Simulation summary

rhombohedral BaBi3Fe3TiO12 (space group R3, no. 146) / r2SCAN+U (remark: without LO-TO splitting) / highest phonon wavenumber at q = 0 (without LO–TO splitting) 757 cm-1
(100)-oriented orthorhombic WMoC surface (space group Pca21, no. 29), 12.1 Å film / DFT (r2SCAN) / DOS near EF (about ±0.2 eV) 0.551 states/eV per atom
ThSe2 (space group Pnma) / r2SCAN+rVV10 / mean atoms-in-molecules (AIM) charge on Th 2.24 e / mean atoms-in-molecules (AIM) charge on Se -1.12 e
rhombohedral SrCuZnAl (space group R3m, no. 160) / DFT (r2SCAN) / formation energy from the elements -0.27 eV per atom
Cs3Ag2Br7 (space group I4/mmm) / hybrid DFT (HSE06) / calculated band gap 0.00 eV
tetragonal SrAu2S2 (space group I41/amd, no. 141), Sr-on-Au antisite (Sr_{Au}), in the growth that favours it most / r2SCAN+rVV10 with HSE06 band edges / E_f(q = +1, EF = E_VBM) 0.32 eV / E_f(q = 0, EF = E_VBM) 2.10 eV / E_f(q = -1, EF = E_VBM) 4.34 eV / E_f(q = -2, EF = E_VBM) 7.00 eV
orthorhombic BaYCuSeS2 (space group Cmcm, no. 63) / DFT (r2SCAN) / calculated minimum direct band gap 1.49 eV
monoclinic MnPd8As2 (space group Cm, no. 8) / DFT (r2SCAN) / density of electronic states at εF 0.39 per eV per atom
Sn6S2SeTe3 (space group C2/m) / DFT (PBEsol) / formation energy from the elements -0.36 eV per atom
In12IrV3O28 (space group Cm) / DFT (r2SCAN) / magnetic moment per atom 0.00 Bohr magnetons per atom
monoclinic SrCu2Bi2 (space group P21/m, no. 11) / r2SCAN+rVV10 / partial DOS of Sr 4d states at EF per eV and Sr atom 0.20 / partial DOS of Cu 3d states at EF per eV and Cu atom 0.11 / partial DOS of Bi 6s states at EF per eV and Bi atom 0.027 / partial DOS of Bi 6p states at EF per eV and Bi atom 0.46
(01-12)-oriented rhombohedral Ba4PtO6 surface (space group R-3c, no. 167), terminated by half a layer of Ba, with O beneath, from the bulk band edges / DFT (r2SCAN) (remark: The ionisation energy lies outside the usual range, so it may be wrong) / valence band maximum below the vacuum level 1.45 eV
(110)-oriented orthorhombic ordered Cd0.5Zn0.5S surface (space group Pmc21, no. 26), CdZnS2-terminated, with CdZnS2 beneath, from the bulk band edges / DFT (r2SCAN) / valence band maximum below the vacuum level 6.25 eV
trigonal LaLiCdAs2 (space group P3m1, no. 156) / DFT (LDA) / calculated band gap 0.80 eV
(100)-oriented tetragonal SrRuP surface (space group P4/nmm, no. 129), 8.0 Å film / DFT (r2SCAN) / electron work function 3.44 eV
orthorhombic Sc2IrCd (space group Pmmm, no. 47) / DFT (r2SCAN) / shear modulus 38 GPa / elastic modulus (E) 102 GPa